Calculated properties

* GdZn$_2$ intermetallic (No. 74): r²SCAN net magnetic moment μ 2.60 μB/atom
* TiP$_2$O$_7$ (No. 176): r²SCAN net magnetic moment μ 0.00 μB/atom
* Ni7Sb (Fm-3m): r²SCAN net magnetic moment μ 0.41 μB/atom
* PuHICl (No. 160): r2SCAN+rVV10 net magnetic moment μ 0.00 μB/atom
* VIrCoSn intermetallic (No. 216): GGA-PBEsol net magnetic moment μ 0.74 μB/atom
* Heusler TaCo$_2$Al, ε$_{biax}$ = +1% in the (110) plane: GGA-PBEsol net magnetic moment μ 0.49 μB/atom [measured: unstrained TaCo2Al (L2_1, Fm-3m): saturation moment per atom 0.375 μB]
* CsMnRhCl6 (P312): r2SCAN+U+rVV10 net magnetic moment μ 0.56 μB/atom
* nchwaningite (Mn$_2$SiO$_3$(OH)$_2$·H$_2$O): r2SCAN+U+rVV10 net magnetic moment μ 0.00 μB/atom
* CaBPO5 (P3121): r²SCAN net magnetic moment μ 0.00 μB/atom
* TiTaVO6 (Pc): r2SCAN+U (remark: the magnetic order is undecided) net magnetic moment μ 0.22 μB/atom
* La$_3$Co$_3$Bi intermetallic (No. 11): r²SCAN net magnetic moment μ 0.00 μB/atom
* cobalt manganese oxide Co$_5$MnO$_{12}$ (No. 12): r2SCAN+U+rVV10 net magnetic moment μ 0.00 μB/atom
* Fe2P2O7 (P-1): r2SCAN+U net magnetic moment μ 0.00 μB/atom
* europium iridium silicide EuIr$_2$Si$_2$ (No. 139): BEEF-vdW net magnetic moment μ 1.37 μB/atom
* Eu2FeSbO6 (C2/m): r2SCAN+U net magnetic moment μ 0.90 μB/atom
* antifluorite K$_2$OsBr$_6$: r²SCAN net magnetic moment μ 0.22 μB/atom
* ZrFeCo (Imma): r²SCAN net magnetic moment μ 0.93 μB/atom
* vanadium cobalt germanide VCo$_6$Ge (No. 123), (001) biaxial strain, ε$_∥$ = -1.5%, ε$_⊥$ = 0: GGA-PBEsol net magnetic moment μ 0.54 μB/atom
* rock-salt MgS: r²SCAN net magnetic moment μ 0.00 μB/atom
* FeCo3 (P63/mmc): HISS net magnetic moment μ 2.32 μB/atom
* cadmium beryllium oxide CdBeO$_2$ (No. 122): HSE net magnetic moment μ 0.00 μB/atom
* Cu$_2$Au$_5$Al intermetallic (No. 55): r²SCAN net magnetic moment μ 0.00 μB/atom
* MgMnAu2, (110) film, about 9 Å thick, with Zn for the outermost Mg: HSE net magnetic moment μ 1.19 μB/atom
* La2CuN2F2 (I4/mmm): r²SCAN net magnetic moment μ 0.00 μB/atom
* Na4FeSbO6 (C2): r2SCAN+U net magnetic moment μ 0.00 μB/atom
* MnCu$_3$Zn$_4$ intermetallic (No. 123): r²SCAN (remark: doubtful: it relaxed to a cell whose proportions differ from the given one's by over 8%) net magnetic moment μ 0.47 μB/atom
* vanadium tungsten oxide V$_5$W$_3$O$_{20}$ (No. 2): r2SCAN+U net magnetic moment μ 0.11 μB/atom
* Na2CrV2Se6 (C2/m): r²SCAN net magnetic moment μ 0.55 μB/atom
* CaIrGa intermetallic (No. 62): r²SCAN net magnetic moment μ 0.00 μB/atom
* TiOBr (No. 59): r2SCAN+D4 net magnetic moment μ 0.00 μB/atom
* iron hafnium zirconium nitride FeHf$_2$ZrN$_5$ (No. 55): r²SCAN net magnetic moment μ 0.00 μB/atom
* iron indium tin oxide Fe$_2$InSnO$_6$ (No. 1): r2SCAN+U net magnetic moment μ 0.10 μB/atom